Simulation summary

YCo₂SiP in I4mm by r2SCAN meta-GGA → unit cell volume 141.2 Å³, number of formula units Z 2, volume per atom 14.12 Å³
Au₃GeBi₂ in I4/mmm by r2SCAN+SOC → volume of the conventional unit cell 282.1 Å³, number of formula units Z 2
TiNiSi₄ in Amm2 by r2SCAN meta-GGA → unit cell volume (Z = 2) 158.8 Å³
wurtzite zinc telluride by bond-order (force field) → unit cell volume (4 atoms) 109.6 Å³
FrAlS2 in C2/c by r2SCAN+rVV10 → unit cell volume (16 atoms) 500.0 Å³
rock-salt ThC in Fm-3m by r2SCAN meta-GGA → unit cell volume (Z = 4) 154.3 Å³
chalcopyrite ZnSiAs2 in I-42d by PET-MAD-S 1.6 (machine-learned potential) → unit cell volume (16 atoms) 344.2 Å³
lithium tetrachlorocuprate in C2/m by r2SCAN meta-GGA → conventional cell volume 268.2 Å³, number of formula units Z 2, volume per atom 19.16 Å³
InAu₂Al in P4/mmm by DFT-LDA → conventional cell volume 70.94 Å³, number of atoms in the cell 4
ZrNb₃Se₈ in R3̄m by GFN1-xTB (tight binding) (remark: doubtful: it relaxed to a cell whose proportions differ from the given one's by over 8%) → conventional cell volume (hexagonal axes, 36 atoms) 693.0 Å³
CaMg₂S₃ in C2/m by PET-OMAD-S (machine-learned potential) → unit cell volume (24 atoms) 456.0 Å³
BaPtSi in P2₁3 by PET-OMAD-S (machine-learned potential) → cell volume (12 atoms) 290.9 Å³, volume per atom 24.24 Å³
LiEu₂(CN₂)Br₃ in Fd3̄m by r2SCAN meta-GGA → unit-cell volume 3051 Å³, number of formula units Z 16
SnSi₇ in P4̄m2 by DFT (PBEsol) → cell volume V 172.8 Å³, number of formula units Z 1
ScRh4In3 in C2/m by r2SCAN meta-GGA → volume of the unit cell (16 atoms) 262.3 Å³
RbTiSe₂ in C2/c by SevenNet-0 (machine-learned potential) → volume of the conventional unit cell (Z = 4) 546.3 Å³
arsenic(III) sulfide in P1̄ by MACE-MPA-0+D3(BJ) (machine-learned potential) → unit cell volume (20 atoms) 481.6 Å³
CuAgZnIn in F4̄3m by DFT (PBEsol) → volume of the conventional unit cell (Z = 4) 253.7 Å³, volume per atom 15.86 Å³
yttrium niobate in Cmmm by DFT (PBEsol) → unit cell volume 157.9 Å³, number of atoms in the cell 12, volume per atom 13.16 Å³
SnSi4C in P3m1 by rev-vdW-DF2 → unit-cell volume 219.0 Å³, number of formula units Z 2
AlSb in F-43m by WC → unit cell volume (Z = 4) 232.9 Å³
BaAg₂TiTeS₂Se in P1 by MS1 → unit cell volume 225.2 Å³, number of atoms in the cell 8, volume per atom 28.15 Å³
LuVS₄ in I4₁/amd by SevenNet-0 (machine-learned potential) → volume of the unit cell 568.1 Å³, number of atoms in the cell 24
La4PtSeS2 in P2/m by DFT (PBEsol) → volume of the conventional unit cell 206.7 Å³, number of atoms in the cell 8